Simulation summary

When intermetallic Tb2Co2In (Cmmm) is calculated with DFT-r2SCAN, the cell volume (Z = 2) is 210.3 Å³.
We ran PET-OMat-S (machine-learned potential) on Ca4ZnO5 (I4/mmm) and found that its cell volume (20 atoms) is 269.1 Å³ and its volume per atom is 13.46 Å³.